Simulation summary

[r²SCAN+rVV10] InSbSe3 (space group Pnma): calculated least direct gap slope with log volume = 1.93 eV, hydrostatic bulk modulus = 28.2 GPa
[r²SCAN+U] FeAlW2O8 (space group P-1): calculated least direct gap slope with log volume = -0.84 eV, log moment slope with log volume = 0.21, hydrostatic bulk modulus = 223 GPa
[r²SCAN+U] Sr2CrOsO6 (space group R-3): calculated least direct gap slope with log volume = 0.94 eV, log moment slope with log volume = 0.41, hydrostatic bulk modulus = 184 GPa